First-principles data

At the GGA-PBE level, TiMoN2 (P-3m1) shows a unit cell volume of 39.51 Å³ and a number of formula units Z of 1.
At the r2SCAN+D4 level, triclinic P4S10 (P-1, No. 2) shows a conventional cell volume of 710.4 Å³, a number of atoms in the cell of 28 and a volume per atom of 25.37 Å³.
At the r²SCAN level, hexagonal intermetallic LuRu2 (P6_3/mmc, No. 194) shows a unit cell volume of 203.9 Å³ and a number of formula units Z of 4.
At the DFT-LDA level, monoclinic NaPS (P2_1/m, No. 11) shows a volume of the unit cell (6 atoms) of 126.5 Å³.